{"compound": "Zr6SbN", "space_group": "R-3", "method": "r2SCAN meta-GGA", "mean Bader charge (Zr) [e]": 0.61, "mean Bader charge (Sb) [e]": -1.62, "mean Bader charge (N) [e]": -2.03}